Simulation summary

At the PBE+D3 level, rock salt indium monotelluride shows a volume of the conventional unit cell (Z = 4) of 240.4 Å³.
At the r²SCAN+rVV10 level, germanium monoxide (GeO) [P2<sub>1</sub>/m] shows a volume of the conventional unit cell (Z = 2) of 62.69 Å³.
At the HSE06 level, CdGe<sub>4</sub>Si<sub>3</sub>O<sub>12</sub> [P6<sub>3</sub>] shows a volume of the conventional unit cell of 806.4 Å³ and a number of formula units Z of 2.
According to r²SCAN+U, Ba<sub>2</sub>CoGe<sub>2</sub>O<sub>7</sub> [P-42<sub>1</sub>m] has a volume of the conventional unit cell (24 atoms) of 392.4 Å³.
At the PBEsol level, BeHg<sub>3</sub>STe<sub>3</sub> [Pmm2] shows a volume of the conventional unit cell of 226.9 Å³ and a number of atoms in the cell of 8.
According to PBEsol, Ge<sub>4</sub>SnSiN<sub>8</sub> [Pm] has a volume of the conventional unit cell of 178.3 Å³ and a number of formula units Z of 1.
At the SevenNet-0 (machine-learned potential) level, bismuth ferrite (BiFeO<sub>3</sub>) [R3c] (remark: not the ground state) shows a volume of the conventional unit cell (hexagonal axes, 30 atoms) of 388.2 Å³ and a volume per atom of 12.94 Å³.
According to PBE, α-CsSnI3 [Pm-3m] has a volume of the conventional unit cell (Z = 1) of 250.6 Å³.
According to r²SCAN+rVV10, La<sub>2</sub>CuTe<sub>4</sub> [P2<sub>1</sub>/m] has a volume of the conventional unit cell of 426.7 Å³ and a number of formula units Z of 2.
According to r²SCAN, Rh<sub>6</sub>IrPt<sub>5</sub> [Immm] has a volume of the conventional unit cell (24 atoms) of 345.6 Å³ and a volume per atom of 14.40 Å³.
At the PBE level, BaI<sub>9</sub> [Cm] shows a volume of the conventional unit cell (40 atoms) of 5713 Å³ and a volume per atom of 142.8 Å³.
At the LDA level, lead(II) oxide (PbO) [Fm-3m] shows a volume of the conventional unit cell (8 atoms) of 133.9 Å³ and a volume per atom of 16.74 Å³.
According to PBEsol, BaTaNO<sub>2</sub> [Imma] has a volume of the conventional unit cell (Z = 4) of 273.8 Å³ and a volume per atom of 13.69 Å³.
According to r²SCAN, ordered Mg<sub>0.25</sub>Hg<sub>0.75</sub>S [P-43m] has a volume of the conventional unit cell of 201.6 Å³ and a number of atoms in the cell of 8.
At the MACE-MPA-0 (machine-learned potential) level, VNiGa [P63/mmc] shows a volume of the conventional unit cell of 76.13 Å³ and a number of formula units Z of 2.
According to LDA+U, rutile titanium dioxide [P4<sub>2</sub>/mnm] has a volume of the conventional unit cell of 62.54 Å³ and a number of atoms in the cell of 6.
According to PET-OMAD-S+D3(BJ) (machine-learned potential), rhombohedral cadmium metastannate has a volume of the conventional unit cell (hexagonal axes, 30 atoms) of 382.9 Å³ and a volume per atom of 12.76 Å³.
According to r²SCAN-L, trigonal WInAlO₆ [P312, No. 149] has a volume of the conventional unit cell of 95.53 Å³ and a number of formula units Z of 1.
According to r²SCAN, Cu<sub>2</sub>Mn<sub>4</sub>TeSe<sub>6</sub>S [R-3m] has a volume of the conventional unit cell (hexagonal axes) of 1736 Å³ and a number of formula units Z of 6.
According to r²SCAN, Y<sub>5</sub>Ru<sub>2</sub>Pt [I4/mcm] has a volume of the conventional unit cell (32 atoms) of 761.9 Å³.
At the r²SCAN level, MgMnCo<sub>4</sub> [F-43m] shows a volume of the conventional unit cell of 304.8 Å³ and a number of atoms in the cell of 24.
At the r²SCAN+rVV10 level, OsTc<sub>2</sub>O<sub>8</sub> [P-3m1] shows a volume of the conventional unit cell of 154.9 Å³ and a number of atoms in the cell of 11.
According to PBEsol, Mo3Ag [Cmmm] has a volume of the conventional unit cell of 125.1 Å³ and a number of formula units Z of 2.
According to r²SCAN, CrMoAs<sub>2</sub> [Pmc2<sub>1</sub>] has a volume of the conventional unit cell (8 atoms) of 120.6 Å³.
At the r²SCAN level, L10 NiPt [P4/mmm] shows a volume of the conventional unit cell (2 atoms) of 26.24 Å³.
At the PBEsol level, Cd<sub>3</sub>Se<sub>2</sub>Te [Cmc2<sub>1</sub>] shows a volume of the conventional unit cell (Z = 4) of 723.2 Å³.
According to PBEsol, Sr<sub>2</sub>ZrHfO<sub>6</sub> [C2/m] has a volume of the conventional unit cell of 272.2 Å³ and a number of atoms in the cell of 20.
According to HSE06, Ba3CdHf4O12 [I4/mmm] has a volume of the conventional unit cell (40 atoms) of 562.8 Å³ and a volume per atom of 14.07 Å³.
At the r²SCAN level, SbBPAs [Pmm2] shows a volume of the conventional unit cell (4 atoms) of 87.06 Å³ and a volume per atom of 21.77 Å³.
According to r²SCAN, MnAu<sub>6</sub>Zn<sub>8</sub> [R-3] has a volume of the conventional unit cell (hexagonal axes) of 780.3 Å³, a number of atoms in the cell of 45 and a volume per atom of 17.34 Å³.
According to r²SCAN, elpasolite-type (NH<sub>4</sub>)<sub>2</sub>NaGaF<sub>6</sub> has a volume of the conventional unit cell of 607.0 Å³ and a number of atoms in the cell of 72.
According to optB86b-vdW, MnZn [Pm-3m] has a volume of the conventional unit cell (2 atoms) of 25.96 Å³.